Calculated properties

compound & symmetry & method & remark & result \\
\hline
rhombohedral ordered ReS0.5Se0.5Te & R3m, rhombohedral & DFT (LDA) & doubtful: it relaxed to a cell whose proportions differ from the given one's by over 8% & conventional cell volume (hexagonal axes, 18 atoms) 367.2 Å³; volume per atom 20.40 Å³ \\
rhombohedral MnFeO$_{3}$ & R3 & DFT-r2SCAN & - & conventional cell volume (hexagonal axes, 60 atoms) 594.0 Å³; volume per atom 9.900 Å³ \\
Heusler Ni$_{2}$MnSb & - & DFT-PBEsol & - & conventional cell volume 212.3 Å³; number of atoms in the cell 16 \\
Ta2MoWSi2C6 & Cm & DFT-PBEsol & - & conventional cell volume 293.3 Å³; number of formula units Z 2 \\
monoclinic Tl$_{5}$Ga$_{3}$ & C2/m & DFT (LDA) & - & conventional cell volume 389.7 Å³; number of formula units Z 2 \\
rhombohedral Na$_{4}$BaP$_{2}$ & R$\bar{3}$m & r²SCAN+SOC & - & conventional cell volume (hexagonal axes) 531.6 Å³; number of atoms in the cell 21 \\
orthorhombic LiLa$_{2}$FeO$_{6}$ & Pmna & r²SCAN+U & - & conventional cell volume 230.2 Å³; number of atoms in the cell 20; volume per atom 11.51 Å³ \\
orthorhombic Ba$_{4}$YBiO$_{8}$ & Cmmm & SevenNet-0 (machine-learned potential) & - & conventional cell volume 520.1 Å³; number of formula units Z 2 \\
monoclinic Ga$_{2}$AlSbSe$_{3}$ & Cm & PET-MAD-S 1.6 (machine-learned potential) & - & conventional cell volume (Z = 2) 380.9 Å³; volume per atom 27.20 Å³ \\
trigonal Sr$_{4}$Ta$_{2}$O$_{9}$ & P$\bar{3}$m1 & DFT-r2SCAN & - & conventional cell volume (15 atoms) 228.9 Å³ \\
monoclinic Pu(HF$_{2}$)F$_{3}$ & C2/c & r²SCAN+rVV10 & - & conventional cell volume (Z = 4) 387.5 Å³ \\
trigonal PbCd$_{2}$Se$_{3}$ & P$\bar{3}$m1 & DFT-PBEsol & - & conventional cell volume (Z = 1) 144.6 Å³ \\
SnCd2S3 & I4/mmm & DFT-PBEsol & - & conventional cell volume (12 atoms) 251.9 Å³ \\
cubic NaBr & Pm$\bar{3}$m & DFT (LDA) & - & conventional cell volume (2 atoms) 46.20 Å³ \\
WI2F6 & C2/m & optB86b-vdW & - & conventional cell volume (Z = 2) 408.1 Å³ \\
CsCl-type TiCu & - & DFT (LDA) & - & conventional cell volume 27.21 Å³; number of atoms in the cell 2; volume per atom 13.61 Å³ \\